| Formula | Symmetry | Theory | Result |
|---|---|---|---|
| Y₄Sb₂AsTe | P2/m | r²SCAN+rVV10 | Te 5p-band center vs. E_F (occupied states) -4.39 eV |
| Y₆As₃PSe₂ | C2/m | r²SCAN | P 3p-band center vs. E_F (occupied states) -3.19 eV; Se 4p orbital occupancy per atom 4.7; Se 4p-band center vs. E_F (occupied states) -4.81 eV |
| Fe₂Ga₂S₅ | P6₃/mmc | r²SCAN+rVV10 | S 3p-band center vs. E_F (occupied states) -4.67 eV |
| KAgAmTe₃ | Cmcm | r²SCAN+rVV10 | Am 5f-band center vs. E_F (occupied states) -0.86 eV; Te 5s orbital occupancy per atom 1.7; Te 5s-band center vs. E_F (occupied states) -10.39 eV; Te 5p orbital occupancy per atom 4.5; Te 5p-band center vs. E_F (occupied states) -1.77 eV |
| Y₅SbTe₄ | I4/mmm | r²SCAN+rVV10 | Te 5s-band center vs. E_F (occupied states) -12.76 eV; Te 5p orbital occupancy per atom 4.5; Te 5p-band center vs. E_F (occupied states) -4.44 eV |
| La₆Sb₃AsS₂ | C2/m | r²SCAN+rVV10 | S 3p-band center vs. E_F (occupied states) -4.38 eV |
| Li3Ce3MnSe8 | R-3m | r²SCAN | Se 4p-band center vs. E_F (occupied states) -2.38 eV |
| La₆Si₂BiTe₃ | C2/m | r²SCAN+rVV10 | Te 5p-band center vs. E_F (occupied states) -3.42 eV |